NdReB2O8 (space group P-1, No. 2); r2SCAN+rVV10; density ρ: 4.90 g cm⁻³; E_compound − E_competing phases: 33 meV/atom
K2PdC2 (space group P-3m1, No. 164), +1.5% axial strain along [0001] at fixed cross-section; DFT-PBE; average electron effective mass: 0.39 m_e